DFT results

When anatase (titanium dioxide) is calculated with r2SCAN+rVV10, the highest Γ-point phonon frequency including LO-TO splitting is 870 cm-1.
We ran BLYP on α-Sn (Fd-3m) (remark: the same as without the splitting, since it has no polar mode) and found that its highest Γ-point phonon frequency including LO-TO splitting is 158 cm-1. In the lab, Sn (Fd-3m) shows a zone-centre LO phonon of 200 cm⁻¹ (298 K, semiconducting form).